Formula, Symmetry, Theory, Total magnetic moment [μB/formula unit]
ZnGa₆Hf₈N₈S₂Br₄, P-3, r²SCAN+rVV10, 0.00
Hf₃Mn₂Si₃, Cmcm, r²SCAN, 0.00
NaIn₂S₃, Immm, r²SCAN+rVV10, 0.00
CoNi9Rh2, P4/mmm, r²SCAN, 11.02